LaYMn4Ge4 [P4/mmm, No. 123], (001) facet, Ge-terminated, with 2 Mn beneath and, on the other side, La-terminated, with Ge beneath by r2SCAN meta-GGA → γ_avg 1.46 J/m^2, average tensile surface stress (τ11 + τ22)/2 0.4 N/m
double perovskite Sr2NiMoO6 [I4/m, No. 87], (001) facet, Sr2O2-terminated, with NiMoO4 beneath and, on the other side, NiMoO4-terminated, with Sr2O2 beneath by r²SCAN+U → γ_avg 1.24 J/m^2, occupied surface-state level above the bulk VBM 0.67 eV, average tensile surface stress (τ11 + τ22)/2 1.8 N/m
Cu2CdSnTe4 [I-42m, No. 121], (110) facet, Cu2Te2-terminated, with CdSnTe2 beneath and, on the other side, CdSnTe2-terminated, with Cu2Te2 beneath by r²SCAN+rVV10 → γ_avg 0.50 J/m^2, average tensile surface stress (τ11 + τ22)/2 0.6 N/m
HoCo2Ge2 [I4/mmm, No. 139], (001) facet, Ge-terminated, with 2 Co beneath and, on the other side, Ho-terminated, with Ge beneath by r2SCAN meta-GGA → γ_avg 1.46 J/m^2, average tensile surface stress (τ11 + τ22)/2 0.3 N/m
Ag2GaBSe4 [I-4], (110) surface, ending in Se over AgGa and, on the other side, ending in Se over AgB by r2SCAN meta-GGA → γ_avg 0.29 J/m^2, average tensile surface stress (τ11 + τ22)/2 0.9 N/m
Sc3PtAl3Ge2 [P-62m], (11-20) surface, ending in Al over 2 Sc and, on the other side, ending in 2 Al over PtGe2 by r2SCAN meta-GGA → γ_avg 1.29 J/m^2, average tensile surface stress (τ11 + τ22)/2 1.1 N/m
Ti2Si2O7 [C2/m, No. 12], (001) facet, O-terminated, with Si beneath and, on the other side, Si-terminated, with O beneath by r²SCAN+U → γ_avg 1.91 J/m^2, occupied surface-state level above the bulk VBM 0.32 eV, energy separation of unfilled surface states below the conduction-band bottom 0.80 eV, average tensile surface stress (τ11 + τ22)/2 1.6 N/m
MgZr4C3 [R-3m, No. 166], (0001) facet, Mg-terminated, with Zr beneath and, on the other side, Zr-terminated, with C beneath by r2SCAN meta-GGA → γ_avg 1.31 J/m^2, average tensile surface stress (τ11 + τ22)/2 0.4 N/m